Mn2TiO6 [P42/mnm] was studied in r²SCAN+U, where its average linear thermal expansion coefficient at 300 K from r2SCAN+U in the full quasi-harmonic approximation equals 5.2 10⁻⁶/K, its r²SCAN+U fraction of the positive part of CTE(300 K) compensated by modes with γi < 0 equals 3 % and its phonon thermal conductivity over coefficient of linear thermal expansion (κph/α) at 300 K from r2SCAN+U equals 4.99 MW/m.